{"formula": "VIr", "sg": "P21/m", "xc": "GGA-PBEsol", "DOS near EF (about ±0.2 eV) [states/eV per atom]": 1.222, "average Fermi velocity [10⁵ m/s]": 2.879, "orientationally averaged unscreened plasma frequency [eV]": 5.311, "orientation-averaged ρλ product [10⁻¹⁶ Ω m²]": 6.817}